Calculated properties

compound, functional, shortest interfacial contact distance [Å], dipole-induced potential shift at the interface [eV]
"Pnma HfSi(110) on I41/amd BaCu2O2(001), fit 2", r2SCAN+rVV10, 1.76, 2.24